We ran r2SCAN+rVV10 on Cu₃WAs₄ (Cm) and found that its volume of the unit cell (Z = 20) is 2608 Å³.
When K3CdMn2F9 (P-3m1) is calculated with r2SCAN+U, the unit cell volume is 231.4 Å³, the number of formula units Z is 1 and the volume per atom is 15.43 Å³.
When NaLaAlTaO6 (F-43m) is calculated with CHGNet 0.3.0 (machine-learned potential), the conventional cell volume (40 atoms) is 470.6 Å³.
We ran DFT (PBE) on LiRbTe (P6₃/mmc) and found that its unit cell volume (Z = 2) is 209.1 Å³.
We ran DFT (PBE) on Cd₃Tb (Cmcm) and found that its cell volume V (16 atoms) is 383.7 Å³ and its volume per atom is 23.98 Å³.
When Hf4TiSSe9 (Cm) is calculated with HSE06+D3, the unit cell volume is 738.2 Å³ and the number of formula units Z is 2.
We ran DFT (PBEsol) on NiCdO₂ (R-3m) and found that its unit-cell volume (hexagonal axes, 12 atoms) is 130.0 Å³ and its volume per atom is 10.83 Å³.
When W3MoSi8 (C2/m) is calculated with DFT (PBEsol), the volume of the conventional unit cell is 321.4 Å³, the number of formula units Z is 2 and the volume per atom is 13.39 Å³.
When SnZnCs₂TeSe₃ (Cm) is calculated with PET-OMat-S (machine-learned potential), the unit cell volume is 574.1 Å³ and the number of atoms in the cell is 16.
We ran r2SCAN+rVV10 on Zn₃Cs₂Se₄ (Ibam) and found that its cell volume is 1010 Å³, its number of formula units Z is 4 and its volume per atom is 28.05 Å³.
We ran r2SCAN meta-GGA on Sn₂Au₂Sr (P2₁/m) and found that its unit cell volume is 251.7 Å³, its number of formula units Z is 2 and its volume per atom is 25.17 Å³.
When CuAg₂NTe₄ (P-42c) is calculated with MACE-MPA-0 (machine-learned potential), the volume of the unit cell (16 atoms) is 422.9 Å³ and the volume per atom is 26.43 Å³.
When HfPtZn2 (Cmcm) is calculated with r2SCAN meta-GGA, the volume of the conventional unit cell is 259.0 Å³ and the number of atoms in the cell is 16.
When Ni₆PtMn (P4/mmm) is calculated with DFT (PBEsol), the unit cell volume (Z = 1) is 89.86 Å³ and the volume per atom is 11.23 Å³.
We ran DFT (PBE) on δ′-NbN and found that its unit cell volume is 43.74 Å³, its number of atoms in the cell is 4 and its volume per atom is 10.94 Å³.
We ran r2SCAN+rVV10 on Co4HfTaSi4 (Cmmm) and found that its unit-cell volume (20 atoms) is 253.3 Å³.
We ran r2SCAN+U on Fe₂Ba₃TeO₉ (P6₃mc) and found that its volume of the unit cell is 413.1 Å³, its number of formula units Z is 2 and its volume per atom is 13.77 Å³.
When Ni₃Ca₂F₁₂ (P312) is calculated with r2SCAN+U, the volume of the conventional unit cell is 220.5 Å³ and the number of formula units Z is 1.
We ran AM05+U on GaInCu₂O₄ (P-3m1) and found that its cell volume is 98.53 Å³ and its number of formula units Z is 1.
When InSiO (R-3m) is calculated with PBEsol+D3, the volume of the conventional unit cell (hexagonal axes) is 285.8 Å³, the number of atoms in the cell is 18 and the volume per atom is 15.88 Å³.
We ran HSE06+D3 on C₄H₅N₃Se (P-1) and found that its volume of the unit cell is 295.0 Å³ and its number of formula units Z is 2.
We ran r2SCAN meta-GGA on AgF (P6₃/mcm) and found that its volume of the unit cell is 190.7 Å³, its number of atoms in the cell is 12 and its volume per atom is 15.89 Å³.
We ran HSEsol on PtTe (R-3m) and found that its conventional cell volume (hexagonal axes, Z = 6) is 266.3 Å³.
We ran DFT (PBEsol) on FeVSb (P6₃/mmc) and found that its volume of the conventional unit cell (Z = 2) is 84.67 Å³ and its volume per atom is 14.11 Å³.